First-principles data

Pd6Ge2S (P-62m, #189); r2SCAN; unsigned quadrupole coupling constant (QCC) of S: 9.85 MHz; highest zero-field quadrupole resonance frequency of the S nuclei: 4.92 MHz
RuAg3 (P-6m2, #187); SevenNet-0 (machine-learned potential); E_f: 0.3 eV per atom